Compound; Space group; Method; Remark; Result
PbMgCoF6; P-31c; r²SCAN+U; -; "modulus of the Co atomic spin moment with SO coupling 2.65 μ_B; total spin moment (SOC included) 3.00 μB per formula unit"
Cd₄SSeTe₂; I-42m; LDA; -; heat of formation -0.43 eV/atom
LiTiPdGa; F-43m; PET-OMAD-S (machine-learned potential); -; "lowest zone-center optical phonon frequency (negative if imaginary) 178.4 cm-1; average lattice thermal conductivity at 300 K 9.251 W m-1 K-1; average κL at 300 K (isotopically pure) 9.542 W m-1 K-1"
CsNpTaO6; Imma; r²SCAN shifted to the HSE06 gap; -; "refractive index along the a axis at 589 nm 2.15; RI at 589 nm (along b) 2.13; index of refraction for c-polarized light (589 nm) 2.12"
NiAl3Ge3; P-3m1; r2SCAN; -; "mass density 4.57 g/cm^3; energy above the convex hull of competing phases 12 meV/atom; cohesive energy per atom 4.09 eV/atom; DOS(EF) 0.14 per eV per atom"
LaYPd₄Al₂; P-6m2; r2SCAN; -; "G-modulus 35.6 GPa; E 95.4 GPa; lateral contraction ratio ν 0.34; mass density 7.44 g/cm^3; modulus of hydrostatic compression 98.1 GPa; AU 0.19"
LaYO₃; R-3; r2SCAN; -; theoretical minimum direct energy gap 4.890 eV
rhombohedral CaGa₂As₂ (11-20)/tetragonal Cu₂HgSiTe₄ (001) interface; -; r²SCAN+rVV10 with HSE06 band edges; -; "valence band discontinuity ΔEv (positive if higher in CaGa₂As₂) 0.98 eV; conduction band discontinuity ΔEc (positive if higher in CaGa₂As₂) 0.68 eV"
TaNb₂Te₄Se₂; P3m1; HSE06; -; "largest absolute integrated magnetization in any Nb atomic sphere 0.66 μ_B; largest absolute integrated magnetization in any Ta atomic sphere 0.44 μ_B"
Cu₂HfS₃; P2₁/m; r2SCAN; doubtful; electron band mass 0.99 m_e
NaSm₂CuS₄; Cmcm; r2SCAN; -; heat of formation -1.85 eV/atom
CuPt₄; I4/m; MACE-MPA-0 (machine-learned potential); -; lowest zone-center optical phonon frequency (negative if imaginary) 82.44 cm-1